{"compound": "stannite-type Cu2CdSiTe4", "method": "DFT-r2SCAN", "shear modulus μ [GPa]": 24, "modulus of elasticity [GPa]": 62}
{"compound": "potassium gold selenide (KAuSe)", "space_group": "Cmcm", "method": "DFT-PBEsol", "remark": "without LO-TO splitting", "highest phonon wavenumber at q = 0 (without LO–TO splitting) [cm⁻¹]": 236}
{"compound": "Zr-Nb compound ZrNb7", "space_group": "R-3m", "method": "DFT-r2SCAN", "absorptive part of the interband relative permittivity at 0.5 eV": 69, "absorptive part of the interband relative permittivity at 0.75 eV": 21, "absorptive part of the interband relative permittivity at 1 eV": 17, "absorptive part of the interband relative permittivity at 1.25 eV": 17, "absorptive part of the interband relative permittivity at 1.5 eV": 16, "absorptive part of the interband relative permittivity at 2 eV": 14}
{"compound": "rubidium chromium selenide (RbCrSe2)", "space_group": "R3m", "method": "DFT-r2SCAN", "enthalpy of formation [eV/atom]": -1.09}
{"compound": "Ag2HgSiTe4", "space_group": "I-42m", "system": "p-type carriers", "method": "HSE06+SOC", "600 K Seebeck coefficient when doped to 1e+18 carriers per cubic centimeter [μV/K]": 504, "600 K Seebeck coefficient when doped to 1e+19 carriers per cubic centimeter [μV/K]": 344, "600 K Seebeck coefficient when doped to 1e+20 carriers per cubic centimeter [μV/K]": 174, "600 K Seebeck coefficient when doped to 1e+21 carriers per cubic centimeter [μV/K]": 79}
{"compound": "Bi6TeO12", "space_group": "R-3", "system": "(11-20) surface", "method": "r2SCAN+rVV10", "E_vac − E_VBM [eV]": 5.17}
{"compound": "La-Ru-In compound La4RuIn12", "space_group": "Im-3m", "method": "DFT-r2SCAN", "reflectance at 450 nm [%]": 61, "reflectance at 550 nm [%]": 60, "reflectance at 633 nm [%]": 60, "reflectance at 650 nm [%]": 60}
{"compound": "CsCr(NH3)6(ClO4)2Cl2", "space_group": "R-3", "method": "r2SCAN+U+rVV10", "stiffness matrix element C11 [GPa]": 27.5, "stiffness matrix element C12 [GPa]": 18.3, "stiffness matrix element C13 [GPa]": 16.4, "stiffness matrix element C33 [GPa]": 47.4, "stiffness matrix element C44 [GPa]": 11.7, "stiffness matrix element C14 [GPa]": 1.4}
{"compound": "MgGa2Te2Se2", "space_group": "C2", "method": "r2SCAN+rVV10", "theoretical density [g/cm^3]": 4.80, "energy of cohesion [eV/atom]": 3.35}
{"compound": "InGa2Al3As4Sb2", "space_group": "Cm", "system": "uniaxial strain ∥ [100]: +1.5%", "method": "DFT-PBEsol", "strain energy Es [meV/atom]": 1.528, "uniaxial normal stress (compression negative) [GPa]": 1.279}
{"compound": "C26H36Al2Cl6N2", "space_group": "P-1", "method": "r2SCAN+rVV10", "Vzz at the N nucleus [×10²¹ V/m²]": -5.74, "EFG asymmetry parameter η at the N site": 0.36, "magnitude of the N quadrupole coupling constant [MHz]": 2.84, "position of the highest-frequency peak in the nitrogen NQR spectrum [MHz]": 2.39, "Vzz at the Al nucleus [×10²¹ V/m²]": 1.98, "EFG asymmetry parameter η at the Al site": 0.20}
{"compound": "LaPt2Zn2", "space_group": "P4/mmm", "method": "DFT-PBEsol", "enthalpy of formation [eV/atom]": -0.77}
{"compound": "SnGe4Si", "space_group": "Imm2", "system": "under 3 GPa", "method": "DFT-HSE06", "remark": "without LO-TO splitting", "highest phonon wavenumber at q = 0 (without LO–TO splitting) [cm⁻¹]": 397}
{"compound": "yttrium copper sulfide (YCuS2)", "space_group": "P-42_1m", "method": "DFT-r2SCAN", "average Bader charge of Y [e]": 2.03, "average Bader charge of Cu [e]": 0.48, "average Bader charge of S [e]": -1.26}
{"compound": "barium nickel germanide (Ba2Ni2Ge)", "space_group": "R-3m", "method": "r2SCAN+rVV10", "bare intraband plasma frequency ħω_p [eV]": 3.46, "minimum unscreened ħω_p over polarizations [eV]": 1.58, "lowest plasmon excitation energy [eV]": 9.90, "plasmonic quality factor −ε1/ε2 at 633 nm": 0.02, "absorptance averaged over the solar spectrum in the opaque limit [%]": 49, "daylight transmission at 10 nm thickness [%]": 39}
{"compound": "tin zirconium vanadium telluride (SnZrVTe6)", "space_group": "Cm", "method": "rVV10", "net spin moment [μB/atom]": 0.10}
{"compound": "monoclinic CoSb2", "space_group": "P2_1/c", "method": "r2SCAN+SOC", "remark": "The undoped crystal's own electrons and holes change the coefficient by 10 μV/K or more up to 10²⁰ per cm³ at 300 K, up to 10²⁰ at 600 K and up to 10²¹ at 900 K, and the second set's often at heavier doping and lower temperature too. Those values, of which some even have their sign reversed, hang on the overlap, and on giving electrons and holes the same relaxation time. HSE06 gives these bands no gap", "undoped Seebeck coefficient along the third-best conducting direction at 300 K [μV/K]": 51, "undoped Seebeck coefficient along the third-best conducting direction at 600 K [μV/K]": 64, "undoped Seebeck coefficient along the third-best conducting direction at 900 K [μV/K]": 61}
{"compound": "hafnium carbide (Hf2C)", "space_group": "Fd-3m", "method": "DFT-r2SCAN", "absorptive part of the interband relative permittivity at 0.5 eV": 21, "absorptive part of the interband relative permittivity at 0.75 eV": 53, "absorptive part of the interband relative permittivity at 1 eV": 38, "absorptive part of the interband relative permittivity at 1.25 eV": 31, "absorptive part of the interband relative permittivity at 1.5 eV": 24, "absorptive part of the interband relative permittivity at 2 eV": 16}
{"compound": "bilayer with PtS2 on top of MoSSe", "method": "HSE06 with r2SCAN's spin-orbit shift", "calculated bandgap of MoSSe [eV]": 1.94, "calculated bandgap of PtS2 [eV]": 2.62}
{"compound": "TlBiPa2O8", "space_group": "I-4", "method": "r2SCAN+SOC", "valence-band spin splitting Δv [meV]": 25, "conduction-band spin splitting [meV]": 0.00, "conduction-band spin-splitting constant α [eV Å]": 0.09}
{"compound": "Cs3Tl(SeO3)2", "space_group": "P-3m1", "method": "DFT-r2SCAN", "energy separation between the two highest valence bands [eV]": 0.71}
{"compound": "yttrium iridium oxide (YIrO5)", "space_group": "C2/c", "method": "DFT-r2SCAN", "dip position in the reflection spectrum [nm]": 440, "R at the reflectance dip [%]": 21}
{"compound": "Mg2RuGa3", "space_group": "Cmcm", "system": "99Ru Mössbauer spectrum", "method": "DFT-r2SCAN", "δIS (Ru, rel. to Ru metal) [mm/s]": -0.58, "Ru Mössbauer quadrupole coupling constant e²qQ [mm/s]": -0.02}
{"compound": "strontium arsenide (SrAs2)", "space_group": "Pnma", "method": "r2SCAN+rVV10", "ωp [eV]": 1.16, "r.m.s. Fermi speed [×10⁵ m/s]": 3.47, "ρ0λ product [×10⁻¹⁶ Ω m²]": 140, "lowest plasma frequency ωp [eV]": 0.51, "largest principal plasma frequency [eV]": 1.73, "ρλ product along the best axis [×10⁻¹⁶ Ω m²]": 69.5}